Crystal; Symmetry; Case; Method; Remark; Result
CoNiGe; P6₃/mmc; -; r2SCAN + SOC; -; "Co orbital moment for magnetization along the c axis 0.060 μB; orbital moment μL of Co for spins parallel to the a axis 0.060 μB"
niobium phosphide (103) [I4₁md] on Bi₂Te₂Se (0001) [R3̄m]; -; -; r2SCAN+rVV10; -; d_min (film–substrate) 2.99 Å
Ga₃Si₅; P3̄m1; no spin; r2SCAN; -; average volume per atom 20 Å³ per atom
Sc₇Cl₁₀; C2/m; -; r2SCAN; -; "in-plane mh* 3.9 m₀; valence-band density-of-states effective mass 4.4 m₀; effective density of states for holes at room temperature 2.3e+20 cm⁻³; energy offset ΔE to the next same-spin valence band 0.01 eV; energy distance to the opposite-spin VBM 0.07 eV"
La₂MgAu₃Ge₄; P4̄m2; -; r2SCAN; -; "ε2 at 3 eV excluding the intraband (Drude) term 15; ε2 at 5 eV excluding the intraband (Drude) term 6.6"
Na₂KAt₃; P3̄m1; -; r2SCAN+SOC; -; hole eff. mass (directional harmonic avg.) 0.530 m₀
Tl₃U₃NpS₈; R3̄m; -; HSE06; -; calculated E_gap 0.0 eV
InGaZnO4; P2/m; Si on Ga's site next to a vacancy of Zn, an ordered alloy; r2SCAN; -; Eb for Si_Ga⁺ + Vac_Zn²⁻ → (Si_Ga–Vac_Zn)⁻ (positive = bound) 0.93 eV
Sn₅Ge₂Si₅; Pm; -; optPBE-vdW; doubtful: it includes the strain energy of another functional's geometry; formation energy per atom 0.2 eV per atom
Cr₂CoC; Pnma; -; r2SCAN; -; "modulus of the cobalt nuclear quadrupole coupling e²Qq/h 38.5 MHz; highest nuclear quadrupole resonance frequency of cobalt 7.65 MHz; electric field gradient (EFG) Vzz at carbon nuclei -0.86 ×10²¹ V/m²; EFG asymmetry parameter η at the C site 0.95"
Tl3Co2F7; C2; -; r2SCAN+U+rVV10; -; formation energy per atom -2.1 eV per atom
PdPtSi₂; Pmn2₁; -; PBEsol; -; "average DOS within approximately ±0.2 eV of the Fermi level 0.260 states/eV per atom; Voigt–Reuss–Hill shear modulus 75.13 GPa; Hill Young's modulus EH 198.4 GPa; ν (Hill average) 0.320; polycrystalline longitudinal sound velocity 5.306 km/s; speed of sound (shear waves, polycrystal) 2.729 km/s"
Fe₅B₂P; I4/mcm; Vac_Fe⁰, site 4c at 0 0 0, Fe-rich; r2SCAN; -; defect formation energy 1.2 eV
La₇GdO₁₂; I2₁2₁2₁; at 300 K; r2SCAN; -; "phonon thermal conductivity 5.9 W/m-K; κL (isotopically pure) 5.9 W/m-K; lattice thermal conductivity at a grain size of 100 nm 3.3 W/m-K; phonon thermal diffusivity 3.0 mm²/s; heat capacity at constant volume (Cv) 1.98 MJ/(m³ K); anharmonic phonon linewidth as a percentage of phonon frequency (weighted by heat capacity) 2.3"
MnAs2Se4; C2/m; -; HSE06; -; "calculated minimum direct band gap 1.38 eV; calculated fundamental gap including spin–orbit effects 1.20 eV"
Rh₂VAl; I4/mmm; -; r2SCAN; -; "absorption cross section per unit volume of a small sphere in water from 400 to 700 nm 10 μm²/μm³; absorption cross section per unit volume of a small sphere in water from 700 to 1350 nm 4.8 μm²/μm³"
Cu₂GeTe₂Se; Cmc2₁; -; r2SCAN+rVV10; -; "colour parameter L* 65; redness (a*) 3; colour coordinate b* 3; C* 4"
Li₂HgCdBi₂; P2₁/m; -; r2SCAN+D4; -; formation energy per atom -0.3 eV per atom
C24H32CuN8O4S2; P-1; -; r2SCAN+rVV10; -; "electric field gradient (EFG) Vzz at copper nuclei -11.3 ×10²¹ V/m²; EFG asymmetry parameter η at the Cu site 0.39; modulus of the copper nuclear quadrupole coupling e²Qq/h 60.1 MHz; highest nuclear quadrupole resonance frequency of copper 30.8 MHz; electric field gradient (EFG) Vzz at sulfur nuclei 21.3 ×10²¹ V/m²; EFG asymmetry parameter η at the S site 0.06"
(101)-oriented beta-Gd₂Mo₃O₁₂ surface; P4̄2₁m; outermost layer O, subsurface O and O, from the bulk band edges; HSE06; -; surface electron affinity (EA) 3.3 eV
Ba2Pt2Zn; Immm; -; r2SCAN; -; "modulus of the zinc nuclear quadrupole coupling e²Qq/h 27.1 MHz; highest nuclear quadrupole resonance frequency of zinc 7.46 MHz"
HfNbSi; Ima2; -; HSE06; -; average DOS within approximately ±0.2 eV of the Fermi level 0.476 states/eV per atom
In₅Ga₄Sn; Cm; -; r2SCAN; -; 46 component of the elastic stiffness tensor in Voigt notation -9.3 GPa
Ba₂SiSe₄; P2₁/m; -; derived from diffusion Monte Carlo on cohesion (with LDA's fixed nodes) and from the RPA on formation and cohesion (on r2SCAN's orbitals); -; amount by which the random phase approximation underestimates the cohesive energy 0.20 eV per atom